Simulation summary

Crystal; Symmetry; Theory; Result
Y₃TeS₂; P-3m1, No. 164; DFT (r2SCAN); "cell volume 142.0 Å³; number of atoms in the cell 6; volume per atom 23.67 Å³"
B2 PdCu; Pm-3m; PET-OMat-S (machine-learned potential); volume of the conventional unit cell (2 atoms) 27.24 Å³